Calculated properties

- Sr2CoRuO6 (P-1): DFT-r2SCAN conventional cell volume 238.8 Å³, number of atoms in the cell 20
- AlHfNZr₂ (Cmcm): DFT-HSE06 conventional cell volume (Z = 4) 342.6 Å³